When PtRhTe4 (#10) is calculated with r2SCAN+rVV10, the nearest-neighbour Rh–Te distance is 2.64 angstrom and the nearest-neighbour Pt–Te distance is 2.69 angstrom.
When SrLaSi4 (#119) is calculated with r2SCAN, the distance between nearest silicon atoms is 2.29 angstrom, the nearest-neighbour La–Si distance is 3.14 angstrom and the nearest-neighbour Sr–Si distance is 3.17 angstrom.